Computed values

At the r2SCAN level, NASICON-type RbHf2(PO4)3 shows a 298 K rms displacement ⟨u_c²⟩^(1/2) of rubidium atoms of 0.084 Å, a root mean square atomic displacement (Rb, ⊥ c, 298 K) of 0.214 Å, a 298 K rms displacement ⟨u_c²⟩^(1/2) of hafnium atoms of 0.058 Å, a root mean square atomic displacement (Hf, ⊥ c, 298 K) of 0.065 Å, a 298 K rms displacement ⟨u_c²⟩^(1/2) of phosphorus atoms of 0.068 Å and a root mean square atomic displacement (P, ⊥ c, 298 K) of 0.071 Å.

According to r2SCAN, V3Cr3Ga2 (R32) has an average on-site plus induced spin moment μ_s per V of 2.07 μB and an average on-site plus induced spin moment μ_s per Cr of 2.58 μB.